Computed values

r2SCAN+rVV10 predicts that C12H10Cu3N36O2 (P-1, triclinic) has a second-order elastic constant C24 of -7.4 GPa, a second-order elastic constant C25 of 7.3 GPa, a second-order elastic constant C26 of -10.0 GPa, a second-order elastic constant C34 of 17.6 GPa, a second-order elastic constant C35 of 26.5 GPa and a second-order elastic constant C36 of -6.8 GPa.